First-principles data

SevenNet-l3i5+D3(BJ) (machine-learned potential) run on HfZrN₂Cl₂ (R3m, no. 160) finished: volume of the unit cell (hexagonal axes, 18 atoms) = 307.7 Å³, volume per atom = 17.09 Å³
rev-vdW-DF2 run on MoS₂ (P6̄m2, no. 187) finished: unit cell volume (Z = 1) = 58.51 Å³